Computed values

r2SCAN+rVV10 run on CaPdPO6 [P312], -3.6% biaxial strain in the (0001) plane (remark: doubtful: the average over energy may be far from the value at the Fermi level itself, and can even change the other way) finished: density of states within about 0.2 eV of the Fermi level = 0.646 states/eV per atom
rSCAN run on ScTe [P63/mmc], +1.5% biaxial strain in the (10-10) plane, other dimensions held finished: density of states within about 0.2 eV of the Fermi level = 0.629 states/eV per atom
WC run on Pd4InSn2Sb [I4/mmm] (remark: doubtful) finished: density of states within about 0.2 eV of the Fermi level = 0.564 states/eV per atom
DFT-r2SCAN run on Mn6RuPd [Pm-3], on the lattice of V6RuPd (remark: doubtful) finished: density of states within about 0.2 eV of the Fermi level = 0.867 states/eV per atom, spin polarisation near the Fermi level = -7.45 %, largest spin moment on one atom = 3.527 μB
r2SCAN+rVV10 run on MoCuAl [Fmmm] finished: density of states within about 0.2 eV of the Fermi level = 0.448 states/eV per atom
TPSS run on NbFeIrNi [Pmmm] finished: density of states within about 0.2 eV of the Fermi level = 0.458 states/eV per atom, mean Fermi velocity = 4.160 10⁵ m/s, spin polarisation near the Fermi level = -57.27 %, largest spin moment on one atom = 2.026 μB
DFT (LDA) run on antiperovskite Sc3InN [Pm-3m], -3.6% axial strain along [110] at fixed cross-section finished: density of states within about 0.2 eV of the Fermi level = 0.453 states/eV per atom
DFT-r2SCAN run on Mo3Mn5 [P4/mmm] (remark: doubtful) finished: density of states within about 0.2 eV of the Fermi level = 0.951 states/eV per atom, spin polarisation near the Fermi level = -15.67 %, largest spin moment on one atom = 3.388 μB
DFT-HSE06 run on ordered Ta0.5Nb0.5Al3 [P4/mmm] finished: density of states within about 0.2 eV of the Fermi level = 0.557 states/eV per atom
mBEEF run on WRu3Si4 [R3] finished: density of states within about 0.2 eV of the Fermi level = 0.531 states/eV per atom
rSCAN run on NbAl [P213] finished: density of states within about 0.2 eV of the Fermi level = 0.778 states/eV per atom
TM run on (001) Sc2GaSn3 surface [I41/amd], 7.5 Å slab finished: density of states within about 0.2 eV of the Fermi level = 0.734 states/eV per atom
DFT-PBEsol run on Sc4Bi3Se [Cmmm], at 3 GPa finished: density of states within about 0.2 eV of the Fermi level = 0.385 states/eV per atom
rMS-RPBEl run on CrMn3Ni2 [Amm2], under biaxial strain of +2.4% in the (001) plane finished: density of states within about 0.2 eV of the Fermi level = 1.346 states/eV per atom, energy relative to the unstrained cell = 16.98 meV/atom, mean in-plane stress, positive in tension = 10.67 GPa
DFT-r2SCAN run on Cu5Ge [R32], +0.75% [11-20] uniaxial strain finished: density of states within about 0.2 eV of the Fermi level = 0.275 states/eV per atom, energy relative to the unstrained cell = 0.266 meV/atom, uniaxial stress, positive in tension = 0.908 GPa
BLYP run on Sr2PtPd3 [R-3m] finished: density of states within about 0.2 eV of the Fermi level = 0.508 states/eV per atom